Computed values

Mg(OH)F (Pnma) by r2SCAN -> unit cell volume 143.7 Å³, number of formula units Z 4, volume per atom 8.980 Å³
Sr2MgNbO6 (C2/m) by PBEsol -> unit cell volume 253.1 Å³, number of formula units Z 2, volume per atom 12.65 Å³
Cu2Mg2La (#139) by HSE06 -> unit cell volume 216.7 Å³, number of formula units Z 2, volume per atom 21.67 Å³
Cd2HgO3 (R-3m) by HSE06 -> unit cell volume (hexagonal axes, Z = 3) 273.4 Å³, volume per atom 15.19 Å³
Sr3AsSb (#59) by PET-OMAD-S+D3(BJ) (machine-learned potential) -> unit cell volume (Z = 2) 326.9 Å³
Mg20Sb13 (P-3) by r2SCAN+rVV10 -> unit cell volume 1701 Å³, number of formula units Z 2
GaSc2YSrSiS2 (#59) by r2SCAN -> unit cell volume (16 atoms) 343.7 Å³, volume per atom 21.48 Å³
V2Nb2MoWP6 (R3) by optB86b-vdW -> unit cell volume (hexagonal axes) 526.5 Å³, number of formula units Z 3